DFT results

3R-MoS2 (space group R3m), at 600 K
functional: r²SCAN+rVV10
lattice thermal conductivity (a): 49 W/(m K)
lattice thermal conductivity (b): 49 W/(m K)
lattice thermal conductivity (c): 1.5 W/(m K)